PET-OMat-S (machine-learned potential) predicts that RuCo2CuAl4 in I4/mmm, no. 139 (+1.5% biaxial strain in (001), no Poisson relaxation) has an energy relative to the unstrained cell of 6.148 meV/atom and a mean in-plane stress, positive in tension of 5.064 GPa.
r2SCAN gives a K2NaCo(CN)6(0 1 0) slab in P2_1/c, no. 14 (N-terminated, with CN and C beneath, from the bulk band edges) a surface electron affinity of 3.4 eV.
r2SCAN predicts that Nb2MoIn in P4/mmm, no. 123 has a reflectance (450 nm) of 60 %, a reflectance (550 nm) of 57 %, a reflectance (633 nm) of 55 % and a reflectance (650 nm) of 55 %.
HSE06 predicts that a Nb2Ti3C5(1 1 0) slab in C2/m, no. 12 (8.7 Å slab) has a density of states within about 0.2 eV of the Fermi level of 0.260 states/eV per atom.
r2SCAN gives cubic SrF2 a mean linear thermal expansion at 300 K of 17.7 ppm/K, a mean linear thermal expansion from 300 to 1000 K of 19.0 ppm/K, a fully quasi harmonic thermal expansion at 300 K of 19.4 ppm/K, a mean Gruneisen parameter at 300 K of 1.66, a thermal pressure at 300 K of 3.8 MPa/K and a zero point swelling of 0.92 % of volume. Experimentally, it has a linear thermal expansion coefficient of 18.4 10⁻⁶/K (293 K) and a Grüneisen parameter of 1.62 (CaF2 structure, thermodynamic).
HSE06 + SOC predicts that In0.1875Ga0.8125Sb/In0.25Al0.75As0.1875Sb0.8125 on InAs(001) has an electron barrier from the first layer into the second of 0.496 eV, a hole barrier from the first layer into the second of 0.445 eV, a computed first layer's gap of 0.439 eV and a computed second layer's gap of 1.38 eV.
PBEsol+DMFT at 600 K with a fixed double counting, paramagnetic gives SrLa5Ni2N6 in P4/nmm, no. 129 a paramagnet's gap by DMFT of 0.0 eV, a mass enhancement by DMFT of 2.17, an electronic heat capacity coefficient γ by DMFT, per formula unit of 53.5 mJ/(mol K²), a largest instantaneous local moment along one axis by DMFT of 1.10 μB and a paramagnet's largest lasting local moment along one axis by DMFT of 0.50 μB.
r2SCAN+rVV10 gives Ba6SbI3Br2 in C2/m, no. 12 an energy of formation of -1.7 eV per atom.